First-principles data

GGA-PBEsol gives Rb2Li2STe [#99] a unit cell volume of 162.7 Å³ and a number of formula units Z of 1. DFT-LDA gives ZrNiCuSi2 [#119] a unit cell volume (10 atoms) of 134.3 Å³ and a volume per atom of 13.43 Å³. r²SCAN predicts that LaAlTeO6 [#163] has a unit cell volume (18 atoms) of 233.3 Å³. r²SCAN gives Ca2P2Se6 [#14] a unit cell volume (Z = 2) of 506.4 Å³ and a volume per atom of 25.32 Å³.